## ReNd2C2 (space group Pnma)
r²SCAN results
main component Vzz of the EFG tensor at Re: -40.9 ×10²¹ V/m²
η of the EFG at Re: 0.95
Re quadrupolar coupling magnitude: 1918 MHz
highest NQR transition frequency for Re: 511 MHz